Simulation summary

orthorhombic CaMg$_{2}$CdO$_{4}$ (Cmmm) by DFT-LDA (remark: doubtful: it includes the strain energy of another functional's geometry) -> energy of mixing from CaMg3O4 and CaCd3O4 in the Cmmm structure 85.27 meV/atom